DFT results

Task: estimate the DFT-r2SCAN result for Mg4Ti3N6 (space group R-3m).
Answer: unit cell volume (hexagonal axes, Z = 3) 413.8 Å³